Computed values

Mg3Au2Zn3 (Cmcm)
functional: DFT-r2SCAN
states at Fermi level with spin-orbit coupling: 0.31 per eV per atom

Y6Al2Sb (Immm)
functional: DFT-r2SCAN
states at Fermi level with spin-orbit coupling: 0.67 per eV per atom

SrCuAuP (P4/nmm)
functional: DFT-r2SCAN
states at Fermi level with spin-orbit coupling: 0.40 per eV per atom

Ca8Rh3Au2 (Cmmm)
functional: DFT-r2SCAN
states at Fermi level with spin-orbit coupling: 0.33 per eV per atom

ZrSn3 (Cmcm)
functional: DFT-r2SCAN
states at Fermi level with spin-orbit coupling: 0.32 per eV per atom

BaInSn2 (Pnma)
functional: DFT-r2SCAN
states at Fermi level with spin-orbit coupling: 0.35 per eV per atom

Pd9AuTe2 (P4/mmm)
functional: DFT-r2SCAN
states at Fermi level with spin-orbit coupling: 0.59 per eV per atom

Hf3PtN (Cmcm)
functional: DFT-r2SCAN
states at Fermi level with spin-orbit coupling: 0.42 per eV per atom
cohesive energy with spin-orbit coupling: 6.97 eV/atom

Sc2Cu2Sb (P4/mbm)
functional: DFT-r2SCAN
states at Fermi level with spin-orbit coupling: 0.34 per eV per atom

K4Ac3CdO8 (C2/m)
functional: DFT-r2SCAN
states at Fermi level with spin-orbit coupling: 0.55 per eV per atom

Am4S7 (P-42m)
functional: DFT-r2SCAN
states at Fermi level with spin-orbit coupling: 1.02 per eV per atom

La2TiPd3Sn4 (P-4m2)
functional: DFT-r2SCAN
states at Fermi level with spin-orbit coupling: 0.42 per eV per atom

La6Co13Pb (I4/mcm)
functional: DFT-r2SCAN
states at Fermi level with spin-orbit coupling: 0.65 per eV per atom

La4Ag3Au (Pm)
functional: DFT-r2SCAN
states at Fermi level with spin-orbit coupling: 0.65 per eV per atom

Ba2LaTe3 (C2/m)
functional: r2SCAN+rVV10
states at Fermi level with spin-orbit coupling: 0.39 per eV per atom

HfZr3C2S2 (P3m1)
functional: DFT-r2SCAN
states at Fermi level with spin-orbit coupling: 0.17 per eV per atom
cohesive energy with spin-orbit coupling: 7.02 eV/atom

Fr4Ag3F10 (I4/mmm)
functional: DFT-r2SCAN
states at Fermi level with spin-orbit coupling: 0.22 per eV per atom

La2Au3SnGe4 (P-4m2)
functional: DFT-r2SCAN
states at Fermi level with spin-orbit coupling: 0.36 per eV per atom

CaScPt2Zn2 (P-3m1)
functional: DFT-r2SCAN
states at Fermi level with spin-orbit coupling: 0.65 per eV per atom
cohesive energy with spin-orbit coupling: 4.06 eV/atom

IrGa2Ge (Cmcm)
functional: DFT-r2SCAN
states at Fermi level with spin-orbit coupling: 0.26 per eV per atom

Th2ScAl3 (P63/mmc)
functional: DFT-r2SCAN
states at Fermi level with spin-orbit coupling: 0.45 per eV per atom

RhPdSn2 (Pmc21)
functional: DFT-r2SCAN
states at Fermi level with spin-orbit coupling: 0.31 per eV per atom

BaAu2In (P63/mmc)
functional: DFT-r2SCAN
states at Fermi level with spin-orbit coupling: 0.49 per eV per atom

La4Au3Ga (Pmm2)
functional: DFT-r2SCAN
states at Fermi level with spin-orbit coupling: 0.83 per eV per atom